Computed values

strontium calcium ruthenium oxide (Sr3CaRu2O9) in P21/c by r2SCAN => formation enthalpy -2.36 eV per atom
CdZn3Se3Te in R3m by HSE06 => formation enthalpy -0.76 eV per atom
RbK4I5 in I4/mmm by r²SCAN+rVV10 => formation enthalpy -1.69 eV per atom
intermetallic Ba2Au3ZnIn4 in P-4m2 by r2SCAN => formation enthalpy -0.59 eV per atom